Calculated properties

compound; method; lowest swap energy with the first subsurface layer [eV]; activation energy for O + H [eV]; OH + H reaction barrier [eV]
Os(0001) (T = 25 °C, p = 100 Pa); RPBE; 0.00; 1.67; 0.80